Computed values

- Rb2HgO2 in I4/mmm: DFT (PBEsol) lowest zone-center optical phonon frequency (negative if imaginary) 60.74 cm⁻¹, mean coefficient of linear thermal expansion at T = 300 K 28.79 ppm/°C, basal-plane linear expansion coefficient α⊥ at 300 K 39.47 ppm/°C, average Grüneisen parameter at 300 K 1.454, isobaric heat capacity at 300 K 117.50 J/(mol K), S(298.15 K) 199.00 J/(mol K)
- GaBAs2 in P-4m2: PET-OMAD-S (machine-learned potential) lowest zone-center optical phonon frequency (negative if imaginary) 106.5 cm⁻¹, mean coefficient of linear thermal expansion at T = 300 K 5.755 ppm/°C, basal-plane linear expansion coefficient α⊥ at 300 K 5.003 ppm/°C, linear expansion coefficient α∥c at 300 K 7.258 ppm/°C, average Grüneisen parameter at 300 K 0.809, isobaric heat capacity at 300 K 84.72 J/(mol K)